Computed values

formula & symmetry & system & functional & result \\
\hline
Mg$_{2}$VO$_{4}$ (001) & #141 & top layer half a layer of Mg$_{2}$O$_{4}$, then V and Mg$_{2}$O$_{4}$, from the bulk band edges & r²SCAN+U & E$_{vac}$ − E$_{VBM}$ 4.80 eV \\
LiMnI$_{4}$ & #10 & - & r2SCAN meta-GGA & magnetization M 0.67 μ_B/atom \\